Calculated properties

tetragonal CoFe$_{3}$ (P4/mmm, No. 123), transition: Curie
functional: PBE force theorem, Monte Carlo
Curie temperature by the force theorem: 1646 K

trigonal HfSiC$_{2}$ (P3m1, No. 156), ε_[1-100] = -0.8%, uniaxial
functional: PBEsol on HSE06 bands+SOC
remark: doubtful
electron mobility at 300 K (mean over directions): 567.8 cm²/(V s)
electron mobility at 300 K (along the stress): 795.3 cm²/(V s)
electron mobility at 300 K (across the stress, on average): 454.1 cm²/(V s)

YCo3B (Pm-3m), no spin
functional: r2SCAN
volume: 12.1 Å³/atom

tetragonal AgTi$_{2}$ (I4/mmm, No. 139)
functional: PBEsol
volume: 16.6 Å³/atom

rhombohedral ordered InP$_{0.2}$As$_{0.8}$ (R3m, No. 160)
functional: HSE03
calculated smallest direct gap: 0.373 eV

cubic Zn$_{2}$Nb (Fd-3m, No. 227)
functional: PBEsol
density of states within about 0.2 eV of the Fermi level: 0.389 states/eV per atom
shear modulus (Hill average): 97.13 GPa
Young's modulus (Hill average): 242.4 GPa
elastic constant C11: 298.1 GPa
elastic constant C12: 91.48 GPa
elastic constant C44: 93.21 GPa

rock-salt ScN, pressure: 3 GPa
functional: LDA
density of states within about 0.2 eV of the Fermi level: 0.035 states/eV per atom

rhombohedral Bi$_{2}$YLa (R-3m, No. 166)
functional: r2SCAN+rVV10
volume: 33.7 Å³/atom

rhombohedral Ni$_{2}$LiNaF$_{6}$ (R3, No. 146)
functional: r2SCAN+U
density: 3.97 g/cm³

cubic Cu$_{3}$Sb (Fm-3m, No. 225)
functional: SCAN
density of states within about 0.2 eV of the Fermi level: 0.281 states/eV per atom
mean Fermi velocity: 6.407 10⁵ m/s

tetragonal spinel Mn$_{2}$MgO$_{4}$
functional: r2SCAN+U+rVV10
formation energy: -2.33 eV/atom

L10 AlTi
functional: r2SCAN
lowest optical phonon at the zone centre (negative if imaginary): 278.3 cm⁻¹
resistivity from phonons at 300 K (in the basal plane): 14.51 μΩ cm
resistivity from phonons at 300 K (along c): 26.51 μΩ cm
electron-phonon coupling constant λ: 0.384
electrons' mean free path at 300 K: 6.112 nm
expt.: AlTi (phase not stated): resistivity 48.5 μΩ cm (fused sample)